Simulation summary

| Crystal | Symmetry | Case | Functional | Result |
|---|---|---|---|---|
| ZrTa2Se6 | C2/m | - | r2SCAN+rVV10 | elastic tensor component C44 41.0 GPa; elastic tensor component C55 28.0 GPa; elastic tensor component C66 25.6 GPa; elastic tensor component C15 3.7 GPa; elastic tensor component C25 10.6 GPa; elastic tensor component C35 30.2 GPa |
| AuAgCl6 | R-3 | -0.5% biaxial strain in the (0001) plane | DFT (PBEsol) | mean atomic volume 23.5 Å³/atom |